{"compound": "AcPt3Zn2", "space_group": "P6/mmm", "method": "DFT-PBE", "crystallographic density Dx [g cm⁻³]": 13.81, "energy above the lowest-energy combination of other phases [meV per atom]": -88, "atomisation energy per atom [eV atom⁻¹]": 4.60, "DOS at EF [per eV per atom]": 0.34}
{"compound": "Mn2O(OH)3", "space_group": "C2/m", "method": "r2SCAN+U+rVV10", "crystallographic density Dx [g cm⁻³]": 3.81}
{"compound": "Ac2MgVO6", "space_group": "Pmna", "method": "PBE+U", "crystallographic density Dx [g cm⁻³]": 8.08}
{"compound": "LiPbTb3Te3", "space_group": "Pm-3m", "method": "DFT-r2SCAN", "crystallographic density Dx [g cm⁻³]": 7.49, "energy above the lowest-energy combination of other phases [meV per atom]": -15, "DOS at EF [per eV per atom]": 0.04}
{"compound": "AgIn2Se3I", "space_group": "P1", "method": "r2SCAN+rVV10", "crystallographic density Dx [g cm⁻³]": 5.50, "energy above the lowest-energy combination of other phases [meV per atom]": 38, "atomisation energy per atom [eV atom⁻¹]": 3.10}
{"compound": "PdGe2Se2S2", "space_group": "P2/m", "method": "r2SCAN+rVV10", "crystallographic density Dx [g cm⁻³]": 4.83, "energy above the lowest-energy combination of other phases [meV per atom]": 38, "atomisation energy per atom [eV atom⁻¹]": 3.80}
{"compound": "PNCl2", "space_group": "P3121", "lab value": "PNCl2 (phase not stated): density = 1.96 g/cm³ (293 K)", "method": "r2SCAN+D4", "crystallographic density Dx [g cm⁻³]": 2.08, "energy above the lowest-energy combination of other phases [meV per atom]": 20}
{"compound": "MnAs2S4", "space_group": "C2/c", "method": "r2SCAN+rVV10", "crystallographic density Dx [g cm⁻³]": 3.34, "energy above the lowest-energy combination of other phases [meV per atom]": 63, "atomisation energy per atom [eV atom⁻¹]": 3.50}